Simulation summary

crystal  symmetry  functional  result
Zr3Mo2  I4/mmm  PET-MAD-S 1.6 (machine-learned potential)  unit cell volume 199.5 Å³; number of atoms in the cell 10; volume per atom 19.95 Å³
Na3Mn4Te6  C2/m  r²SCAN+rVV10  unit cell volume 762.1 Å³; number of formula units Z 2
CsBeP  P6_3/mmc, #194  r²SCAN  unit cell volume (6 atoms) 146.3 Å³
Pd2ZrGa  Fm-3m, #225  PBE+D3  unit cell volume (Z = 4) 259.7 Å³